Simulation summary

Crystal & Space group & System & experimental value & Theory & Remark & Result \\
\hline
Ag1 F10 Sr4 & R3̄m, No. 166 & - & - & DFT-r2SCAN & - & electron mass (in the ab plane) 2.2 m_e \\
Cu2 S1 Se2 Si1 & Cmc2₁, No. 36 & - & - & DFT-r2SCAN & - & theoretical least direct gap 1.31 eV \\
Hf1 O1 Se1 & P2₁3, No. 198 & - & - & r2SCAN+rVV10 & - & volume 16.1 Å³ per atom \\
Ca2RhPdP2 & Pmc21 & - & - & DFT-r2SCAN & - & unscreened plasma energy of free electrons 2.63 eV; least unscreened plasma energy over polarisations 2.18 eV; lowest plasmon 15.56 eV; sunlight absorbed by an opaque piece 56 %; daylight through a 10 nm film 31 %; width of hyperbolic range 0.00 eV \\
γ-CsPbI3 & Pnma & -0.5% biaxial strain in the (001) plane & - & DFT-PBEsol & - & lowest optical phonon at the zone centre (negative if imaginary) 16.83 cm⁻¹ \\
SiO2 & C2/m & - & SiO2 (amorphous): electron mass 0.5 m_e (film, tunnelling effective mass, thermally grown thin oxide, Fowler-Nordheim tunnelling) & DFT-r2SCAN & - & mean electron mass 0.67 electron masses \\
Ga2 Ir1 O5 & C2/m, No. 12 & - & - & DFT-r2SCAN & the magnetic order is undecided & net moment 0.01 μB per atom \\
TaRu3 & P-6m2 & at 600 K & - & DFT-r2SCAN & - & frequency below which heat is carried (50%) 113 cm-1; frequency below which heat is carried (90%) 177 cm-1 \\
Sc2PdSi2 & C2/m & +2.4% uniaxial strain along [001] & - & DFT-r2SCAN & - & energy relative to the unstrained cell 4.974 meV/atom; uniaxial stress, positive in tension 3.849 GPa \\
Nb4 Pd1 Ta4 & I4/mmm, No. 139 & - & - & DFT-r2SCAN & - & electrons per atom (filled shells, Ta 5d) 3.9; band centre from the Fermi level (filled shells, Ta 5d) -2.01 eV; electrons per atom (filled shells, Nb 4d) 4.3; band centre from the Fermi level (filled shells, Nb 4d) -1.76 eV; electrons per atom (filled shells, Pd 4d) 9.1; band centre from the Fermi level (filled shells, Pd 4d) -4.15 eV \\
Ca2 Cu3 P4 & Ibam, No. 72 & - & - & DFT-r2SCAN & - & mean interband ε2 from 800 to 2500 nm 6.0 \\
Ca1 Cu1 O8 W2 & P1̄, No. 2 & - & - & r2SCAN shifted to the HSE06 gap & - & refractive index at long wavelengths 2.05; electronic permittivity 4.20; refractive index at 589 nm 2.10; birefringence at long wavelengths 0.222; birefringence at 589 nm 0.254; Abbe number 25 \\
(NH₄)₂Mn₃(P₂O₇)₂·2H₂O & P2₁/c, No. 14 & - & - & r2SCAN+U+rVV10 & - & energy above hull 0.0 meV/atom; density 2.71 g/cm³ \\
C₁₄H₂₄Pb₂ & C2/m, No. 12 & - & - & rVV10 & - & mean electron mass 1.00 electron masses \\
K2S & Fm-3m & - & - & r2SCAN+rVV10 & - & rms displacement along one axis at 298 K (K) 0.151 Å; rms displacement along one axis at 298 K (S) 0.136 Å \\
Be1 Hg1 S2 & Pna2₁, No. 33 & electrons in the conduction band & - & HSE06 with spin–orbit coupling & - & Seebeck coefficient at 300 K (doping 1e+18 per cm³) -322 μV/K; Seebeck coefficient at 300 K (doping 1e+19 per cm³) -143 μV/K; Seebeck coefficient at 300 K (doping 1e+20 per cm³) -40 μV/K \\
crystalline NbWC₂ on top of Al₂O₃, interfacial oxygen 2 nm⁻² & - & - & - & DFT-r2SCAN & a learned potential made the glass & work function of the parted electrode 5.413 eV; unrelaxed work of separation 2.141 J/m² \\
MoCr5AlGa & Pmm2 & -1.2% biaxial strain in the (001) plane & - & DFT-PBEsol & - & density of states within about 0.2 eV of the Fermi level 0.675 states/eV per atom; energy relative to the unstrained cell 5.677 meV/atom; mean in-plane stress, positive in tension -6.129 GPa \\
Co1 Hg1 Mg2 Zn2 & C2/m, No. 12 & - & - & DFT-HSE06 & - & energy of formation 0.06 eV per atom \\
In4 S2 Se3 & C2/m, No. 12 & - & - & r2SCAN+rVV10 & - & rms displacement at 298 K (In, a) 0.111 Å; rms displacement at 298 K (In, b) 0.097 Å; rms displacement at 298 K (In, c) 0.110 Å; rms displacement at 298 K (Se, a) 0.101 Å; rms displacement at 298 K (Se, b) 0.093 Å; rms displacement at 298 K (Se, c) 0.101 Å \\
Ga4 Nb1 Rh5 & P4/mmm, No. 123 & - & - & DFT-r2SCAN & - & nearest neighbours (Rh–Ga) 2.56 Å; nearest neighbours (Nb–Rh) 2.83 Å \\
C₇H₅AgN₂ & P2₁/c, No. 14 & - & - & r2SCAN+rVV10 & - & elastic constant (C44) 10.3 GPa; elastic constant (C55) 18.5 GPa; elastic constant (C66) 12.8 GPa; elastic constant (C15) 7.1 GPa; elastic constant (C25) 0.8 GPa; elastic constant (C35) 32.1 GPa \\
ordered PbHf₀.₅Ti₀.₅O₃ & Imm2, No. 44 & - & - & HISS+SOC & - & volume 13.9 Å³ per atom \\
ordered Cd₀.₅Zn₀.₅Se & P3m1, No. 156 & Cdᵢ center & - & r2SCAN+rVV10 with HSE06 band edges & further charges may be stable & zero phonon line (hole capture at charge 0) 1.55 eV; relaxation energy (hole capture at charge 0) 0.35 eV; emission peak if radiative (hole capture at charge 0) 1.20 eV; emission width at 300 K (hole capture at charge 0) 0.32 eV \\
Ca1 Pt2 Ti1 Zn1 & I4̄m2, No. 119 & - & - & DFT-r2SCAN & - & reflectance (450 nm) 48 %; reflectance (550 nm) 44 %; reflectance (633 nm) 46 %; reflectance (650 nm) 46 % \\
Nb3 S4 & P6₃/m, No. 176 & - & - & DFT-r2SCAN & - & net moment 0.00 μB per atom \\
Ag3 Ca2 Pd2 & C2/m, No. 12 & - & - & DFT-r2SCAN & - & permittivity at 633 nm (ε1) -4.7; permittivity at 633 nm (ε2) 9.6 \\
Bi1 Mg5 Rh4 & P4/mmm, No. 123 & - & - & DFT-r2SCAN & - & mean Bader basin volume (Mg) 5.7 Å³; mean Bader basin volume (Rh) 26.6 Å³; mean Bader basin volume (Bi) 34.5 Å³ \\
ordered RbLiZn₀.₅Cd₀.₅Se₂ & C222, No. 21 & - & - & vdW-DF-C09 & - & mean electron mass 0.18 electron masses \\
α-phosphorus(V) nitride & C2/c, No. 15 & positive charge carriers (holes) & - & HSE06 with spin–orbit coupling & - & Seebeck coefficient at 300 K (doping 1e+18 per cm³) 495 μV/K; Seebeck coefficient at 300 K (doping 1e+19 per cm³) 299 μV/K; Seebeck coefficient at 300 K (doping 1e+20 per cm³) 126 μV/K \\
CaMg2Cd2 & I4/mmm & on the lattice of CaMg2Zn2 & - & PET-OMat-S (machine-learned potential) & - & lowest optical phonon at the zone centre (negative if imaginary) 76.81 cm⁻¹ \\
dysprosium orthoarsenate (DyAsO₄) & I4₁/amd, No. 141 & - & - & DFT-r2SCAN & - & hole mass (in the ab plane) 2.5 m_e; hole mass (along c) 6.0 m_e \\